Simulation summary

compound	functional	remark	magnetic moment [μB/formula unit]
B1 CrN	r²SCAN	not the ground state	2.92